Simulation summary

We ran r²SCAN+rVV10 on ordered MoSe<sub>1.5</sub>S<sub>0.5</sub> [No. 156] (at 300 K) and found that its lattice component of thermal conductivity (κ<sub>l</sub>) is 39 W/(m K), its lattice thermal conductivity without isotope scattering is 43 W/(m K), its phonon thermal conductivity for a grain size of 100 nm is 16 W/(m K), its lattice thermal diffusivity (D<sub>lat</sub>) is 21 mm²/s, its constant-volume volumetric heat capacity ρc_v is 1.86 MJ/(m³ K) and its heat-capacity-weighted anharmonic phonon linewidth as a percentage of frequency is 0.27. We ran r²SCAN on the Mg-Rh-Cu compound Mg<sub>4</sub>RhCu<sub>3</sub> [No. 123] and found that its real part of the dielectric function at 633 nm is -9.6 and its imaginary part of the dielectric function at 633 nm is 12. When KZn2(BO3)Br2 [R32] is calculated with r²SCAN (remark: signs depend on the cell's orientation), the second-harmonic generation coefficient d11 is -0.64 pm/V. We ran r²SCAN on manganese tin germanide (Mn<sub>3</sub>Sn<sub>2</sub>Ge) [No. 191] and found that its mean atoms-in-molecules (AIM) charge on Mn is 0.24 e, its mean atoms-in-molecules (AIM) charge on Sn is -0.15 e and its mean atoms-in-molecules (AIM) charge on Ge is -0.42 e. When corundum-type vanadium sesquioxide [No. 167] is calculated with r²SCAN (remark: the magnetic order is undecided), the magnetic moment is 0.00 μB/atom. When PuICl2 [Cmcm] is calculated with r²SCAN+rVV10, the volume magnetization μ<sub>0M</sub> is 0.54 T. We ran r²SCAN on ordered SnSe<sub>0.5</sub>S<sub>0.5</sub> [No. 26] (remark: signs depend on the cell's orientation) and found that its second-harmonic generation coefficient d33 is 17.6 pm/V, its second-harmonic generation coefficient d31 is -9.61 pm/V and its second-harmonic generation coefficient d32 is -2.01 pm/V. When the (111) face of rock-salt manganese telluride (terminated by half a plane of Mn, with Te beneath) is calculated with r²SCAN+rVV10, the E<sub>surf</sub> is 0.50 J m⁻². When C<sub>12</sub>H<sub>12</sub>N<sub>6</sub>O<sub>2</sub> [No. 14] is calculated with r²SCAN+rVV10, the EFG tensor eigenvalue V<sub>zz</sub> for O is 18.0 ×10²¹ V/m², the EFG asymmetry parameter η at the O site is 0.67, the absolute value of the nuclear quadrupole coupling constant of oxygen is 11.2 MHz and the O NQR frequency ν<sub>NQR</sub> (highest line) is 3.12 MHz. We ran r²SCAN+rVV10 on a CuTe(001) [Pmmn]/PbTe(100) [Fm-3m] stack and found that its smallest cross-interface atomic separation is 3.77 Å and its interface dipole potential step ΔV is 0.14 eV. When the neutral point defect O<sub>i</sub> in Rh-Cu compound Rh<sub>3</sub>Cu [No. 12] (32-atom cell) is calculated with PBEsol, the D(E) averaged from about 0.4 eV below to about 0.4 eV above E<sub>F</sub> is 1.314 states/eV per atom. We ran r²SCAN+rVV10 shifted to the HSE06 gap on barium arsenide (BaAs<sub>3</sub>) [No. 14] and found that its theoretical E<sub>onset</sub> − E<sub>g</sub> is 0.25 eV, its direct-transition absorption onset at α = 10 × 10⁴ cm⁻¹ is 1.99 eV, its α<sub>dir</sub>(589 nm) is 18 per μm and its maximum theoretical PV efficiency for a 0.5-micrometer-thick absorber (direct absorption only) is 22.4 %. We ran r²SCAN on clinopyroxene NaMnGe<sub>2</sub>O<sub>6</sub> and found that its bulk elastic modulus is 93 GPa. We ran r²SCAN+rVV10 on barium indium oxide (Ba<sub>4</sub>InO) [No. 63] and found that its ρλ along the worst axis is 414 ×10⁻¹⁶ Ω m² and its current spin polarisation P is 43 %. We ran r²SCAN with HSE06 band edges on the point defect P<sub>Si</sub> in 27R-silicon carbide (site 3a at 0 0 0.3) and found that its (+/0) CTL above the VBM is 2.86 eV and its (+/0) CTL below the CBM is 0.06 eV. In experiments on SiC (4H, P63mc), the defect level below the conduction band is 93 meV, or 0.093 eV (for P, donor). In experiments on SiC (6H, P63mc), the defect level below the conduction band is 110 meV, or 0.11 eV (for P, donor, quasicubic (k1, k2) sites unresolved, P-implanted and annealed layer, electrical measurements). We ran HSE06 on Gd on La's site in amorphous La2Si2O7 (mean over sites) (remark: this method failed its lab check; a learned potential made the glass) and found that its (+/0) CTL above the VBM is 0.91 eV and its (+/0) CTL below the CBM is 4.92 eV.